| crystal | symmetry | case | theory | remark | energy barrier for dissociating gaseous H2 on the surface (r²SCAN) [eV] |
|---|---|---|---|---|---|
| antiperovskite Ca3BiN | Pm-3m | (100) surface | DFT-r2SCAN | on (100), with the saddle 0.11 eV below the gas | 0 |